Compound, Symmetry, Theory, Result
RhCu7, Fm-3m, r2SCAN+rVV10, unit cell volume (Z = 4) 373.7 Å³
Li₄PbP₂, "Cmmm, no. 65", LDA, unit cell volume 240.2 Å³; number of atoms in the cell 14
Sr2Bi2ZnTi3O12, Cm, r2SCANh, unit cell volume 533.2 Å³; number of atoms in the cell 40; volume per atom 13.33 Å³
Pd₆SbTe₂, "I4mm, no. 107", PET-OMat-S (machine-learned potential), unit cell volume 351.9 Å³; number of formula units Z 2
SnZnRh₄Sc₂, "R3̄m, no. 166", r²SCAN, unit cell volume (hexagonal axes) 372.9 Å³; number of atoms in the cell 24
Be₄Te₃O, "P4̄3m, no. 215", rVV10, unit cell volume (Z = 1) 144.6 Å³
Ti₃O₄, "I4/mmm, no. 139", r²SCAN, unit cell volume (Z = 2) 139.4 Å³
GaSc₂N₃, "P3̄m1, no. 164", PBEsol, unit cell volume 63.31 Å³; number of atoms in the cell 6
Zn₂AuRh, "I4/mmm, no. 139", r²SCAN, unit cell volume 114.2 Å³; number of atoms in the cell 8
MgCdTe2, I-42d, PBEsol, unit cell volume 540.0 Å³; number of formula units Z 4
Zr4TiGa, P4/mmm, PBEsol, unit cell volume 120.3 Å³; number of atoms in the cell 6
CrTiC₂, "R3̄m, no. 166", PBEsol, unit cell volume (hexagonal axes) 107.2 Å³; number of atoms in the cell 12
WSiC2, P3m1, PET-OMat-S (machine-learned potential), unit cell volume (8 atoms) 93.37 Å³
Ge₂TeSe₄S₂, "C2, no. 5", rVV10, unit cell volume (Z = 2) 442.6 Å³; volume per atom 24.59 Å³
ScAu2In, P4/mmm, r²SCAN, unit cell volume (4 atoms) 78.96 Å³
MgHfTa2O8, C2, PBE, unit cell volume (24 atoms) 270.1 Å³
RbCO₂F, "P2₁/m, no. 11", r²SCAN, unit cell volume 181.9 Å³; number of atoms in the cell 10
ordered Si₀.₂₅Ge₀.₇₅C, "Amm2, no. 38", N12, unit cell volume (16 atoms) 188.8 Å³
Si₄Ge₃C, "P4̄3m, no. 215", SevenNet-l3i5 (machine-learned potential), unit cell volume (Z = 1) 149.8 Å³
FeZnO₂, "P4/mmm, no. 123", LDA, unit cell volume (4 atoms) 38.00 Å³; volume per atom 9.500 Å³
NbPb₂LaO₆, "Pmm2, no. 25", PBE, unit cell volume (Z = 1) 182.5 Å³
NbMoCN, "R3m, no. 160", PBEsol, "unit cell volume (hexagonal axes, Z = 3) 126.6 Å³"
Mo₃B, "Pnma, no. 62", r²SCAN, unit cell volume 210.4 Å³; number of atoms in the cell 16
InTi₂YC, "P4/mmm, no. 123", SOGGA, unit cell volume 86.41 Å³; number of atoms in the cell 5